First-principles data

HSE06 predicts that TaNbO4 (space group I41/a) (remark: without LO-TO splitting) has a maximum zone-center phonon frequency (no LO-TO splitting) of 827 cm^-1.

r2SCAN predicts that Sn7Ge4Si (space group P3m1) (remark: without LO-TO splitting) has a maximum zone-center phonon frequency (no LO-TO splitting) of 323 cm^-1.